L21 Ru$_{2}$MnSi / r2SCAN + spin-orbit coupling / Ru orbital magnetic moment (spin quantization axis along [1 $\bar{1}$ 0]) -0.005 μB / Mn orbital magnetic moment (spin quantization axis along [1 $\bar{1}$ 0]) 0.027 μB
tetragonal Al2 Co9 Nb1 (space group #123) / r2SCAN + spin-orbit coupling / orbital moment of Al for c-axis magnetisation -0.002 μB / Al orbital magnetic moment (spin quantization axis along a) -0.002 μB
cubic Be1 Cr4 Cu1 Se8 (space group #216) / r2SCAN + spin-orbit coupling / Cu orbital magnetic moment (spin quantization axis along a) 0.005 μB / Cr orbital magnetic moment (spin quantization axis along a) -0.007 μB
tetragonal C2 Cr1 Fe1 La1 (space group #119) / r2SCAN + spin-orbit coupling / orbital moment of Fe for c-axis magnetisation 0.034 μB / Cr orbital magnetic moment (spin quantization axis along a) -0.008 μB / Fe orbital magnetic moment (spin quantization axis along a) 0.043 μB
cubic Fe1 Ir1 Mg1 Nb1 (space group #216) / r2SCAN + spin-orbit coupling / orbital moment of Fe for c-axis magnetisation 0.077 μB / orbital moment of Ir for c-axis magnetisation 0.035 μB / Fe orbital magnetic moment (spin quantization axis along a) 0.065 μB / Ir orbital magnetic moment (spin quantization axis along a) 0.021 μB
SrCoZn (space group Imma) / r2SCAN + spin-orbit coupling / Sr orbital moment for magnetization along the b axis 0.000 μB / Co orbital moment for magnetization along the b axis 0.090 μB
orthorhombic Cr1 Ni1 Pt1 Rh1 (space group #47) / r2SCAN + spin-orbit coupling / Cr orbital moment for magnetization along the b axis 0.039 μB / Pt orbital moment for magnetization along the b axis 0.087 μB / orbital moment of Cr for c-axis magnetisation 0.024 μB
Cr2C (space group P-3m1) / r2SCAN + spin-orbit coupling / orbital moment of Cr with magnetisation in the [0.50 1 0.03] direction -0.007 μB